DFT results

compound & symmetry & measured & functional & result \\
\hline
Al₅Co₂ & P6₃/mmc, no. 194 & - & r2SCAN meta-GGA & elongation of the equilibrium morphology 1.01; flatness of the minimum-surface-energy crystal shape 1; surface area fraction of the dominant form on the equilibrium crystal shape 26 %; Wulff-shape surface energy Σγ_hkl A_hkl/ΣA_hkl 1.78 J m⁻²; formation energy of a 5-nanometer particle -0.222 eV/atom; particle sphericity from the Wulff construction 0.96 \\
perovskite TiLaO₃ & Pnma, no. 62 & - & r²SCAN+rVV10 & elongation of the equilibrium morphology 1.01; flatness of the minimum-surface-energy crystal shape 1.012; Wulff-shape surface energy Σγ_hkl A_hkl/ΣA_hkl 1.47 J m⁻²; formation energy of a 5-nanometer particle -3.446 eV/atom; particle sphericity from the Wulff construction 0.94 \\
Mn₃Rb₄F₁₀ & I4/mmm, no. 139 & - & r²SCAN+U & elongation of the equilibrium morphology 1; flatness of the minimum-surface-energy crystal shape 2.22; surface area fraction of the dominant form on the equilibrium crystal shape 55 %; Wulff-shape surface energy Σγ_hkl A_hkl/ΣA_hkl 0.31 J m⁻²; formation energy of a 5-nanometer particle -2.979 eV/atom; particle sphericity from the Wulff construction 0.77 \\
Ga₂La₄O₉ cuspidine & - & - & r²SCAN+rVV10 & elongation of the equilibrium morphology 1.26; flatness of the minimum-surface-energy crystal shape 1.05; surface area fraction of the dominant form on the equilibrium crystal shape 53 %; Wulff-shape surface energy Σγ_hkl A_hkl/ΣA_hkl 1.05 J m⁻²; formation energy of a 5-nanometer particle -3.112 eV/atom; particle sphericity from the Wulff construction 0.87 \\
Ti₃ScN₄ & Cmmm, no. 65 & - & r2SCAN meta-GGA & elongation of the equilibrium morphology 1; flatness of the minimum-surface-energy crystal shape 1; Wulff-shape surface energy Σγ_hkl A_hkl/ΣA_hkl 1.45 J m⁻²; formation energy of a 5-nanometer particle -1.859 eV/atom; particle sphericity from the Wulff construction 0.81 \\
La₂CN₃Cl & Cmmm, no. 65 & - & r²SCAN+rVV10 & elongation of the equilibrium morphology 1.37; flatness of the minimum-surface-energy crystal shape 1.284; surface area fraction of the dominant form on the equilibrium crystal shape 60 %; Wulff-shape surface energy Σγ_hkl A_hkl/ΣA_hkl 0.80 J m⁻²; formation energy of a 5-nanometer particle -1.515 eV/atom; particle sphericity from the Wulff construction 0.84 \\
La₄AsTe₃ & Cmmm, no. 65 & - & r²SCAN+rVV10 & elongation of the equilibrium morphology 1.01; flatness of the minimum-surface-energy crystal shape 1.01; surface area fraction of the dominant form on the equilibrium crystal shape 67 %; Wulff-shape surface energy Σγ_hkl A_hkl/ΣA_hkl 0.658 J m⁻²; formation energy of a 5-nanometer particle -1.674 eV/atom; particle sphericity from the Wulff construction 0.81 \\
CuLaO₃ & R3̄c, no. 167 & - & r²SCAN+rVV10 & elongation of the equilibrium morphology 1; flatness of the minimum-surface-energy crystal shape 1.004; surface area fraction of the dominant form on the equilibrium crystal shape 45 %; Wulff-shape surface energy Σγ_hkl A_hkl/ΣA_hkl 1.48 J m⁻²; formation energy of a 5-nanometer particle -2.203 eV/atom; particle sphericity from the Wulff construction 0.92 \\
Nb & Im-3m & mean surface energy 2.1 J/m² (high temperature, near melting point) & r2SCAN meta-GGA & elongation of the equilibrium morphology 1; flatness of the minimum-surface-energy crystal shape 1; surface area fraction of the dominant form on the equilibrium crystal shape 54.4 %; Wulff-shape surface energy Σγ_hkl A_hkl/ΣA_hkl 2.30 J m⁻²; formation energy of a 5-nanometer particle 0.322 eV/atom; particle sphericity from the Wulff construction 0.96 \\